Task: estimate the r2SCAN result for alpha′-Ag3In (Pm-3m).
Answer: mean on site force constant (Ag) 61 N/m and mean on site force constant (In) 75 N/m

Task: estimate the r2SCAN+rVV10 result for Pm-3m ErMg(110) on Pnma YAlO3(001) (remark: this method failed a lab check: work of separation).
Answer: work of separation 2.44 J/m²

Q: What does r2SCAN+U give for the (0001) surface of ZnMn₃O₇ (#148) (outermost layer Zn, subsurface 7 O)?
A: The tensile surface stress averaged over directions is -0.7 N/m.

Task: estimate the r2SCAN result for Eu₂GeOsO₈ (#5).
Answer: log moment slope with log volume 0.01